Simulation summary

- HfSc7 [Fm-3m, No. 225]: r2SCAN meta-GGA interband ε2 (0.5 eV) 60, interband ε2 (0.75 eV) 33, interband ε2 (1 eV) 27, interband ε2 (1.25 eV) 26, interband ε2 (1.5 eV) 21, interband ε2 (2 eV) 12
- CuMg4Y [Cmmm, No. 65]: r2SCAN meta-GGA volume 22.0 Å³/atom
- TaGdO4 [Cmc21, No. 36]: r2SCAN meta-GGA shear modulus 72.6 GPa, Young's modulus 181 GPa, Poisson ratio 0.25, density 8.42 g/cm³, hydrostatic bulk modulus 103 GPa, universal anisotropy index 0.90
- MoFeSi [F-43m], at 300 K: r2SCAN meta-GGA median free path (heat carriers) 63 nm, median speed (heat carriers) 3.8 km/s, median lifetime (heat carriers) 16 ps
- InMg2N [P63/mmc, No. 194]: OFR2 density of states within about 0.2 eV of the Fermi level 0.276 states/eV per atom
- SnZnNbTi [Pmmm, No. 47], neutral Nb vacancy defect, 32-atom cell: HSE06 hybrid DFT density of states within about 0.4 eV of the Fermi level 0.391 states/eV per atom
- TaTe2Cl6 [P-1, No. 2]: HSE06 hybrid DFT calculated band gap 1.27 eV
- Cd2BeSeTe2 [P3m1, No. 156]: PET-OMAD-S (machine-learned potential) formation energy -0.30 eV/atom
- Ga2Ir2NiFeTi2 [P-4m2, No. 115]: r2SCAN meta-GGA field gradient Vzz (Ni) 0.46 ×10²¹ V/m², field gradient's asymmetry (Ni) 0.00, quadrupole coupling size (Ni) 1.81 MHz, highest NQR line (Ni) 0.903 MHz, field gradient Vzz (Ga) 0.99 ×10²¹ V/m², field gradient's asymmetry (Ga) 0.67
- Cu3CoTi4 [Pmm2, No. 25], on the lattice of Sc4CoCu3: r2SCAN meta-GGA density of states within about 0.2 eV of the Fermi level 1.255 states/eV per atom
- Al2MgGeN4 [I-42m, No. 121]: r2SCAN meta-GGA formation energy -1.15 eV/atom
- Y6GeP2Se3 [C2/m, No. 12]: r2SCAN meta-GGA volume 24.0 Å³/atom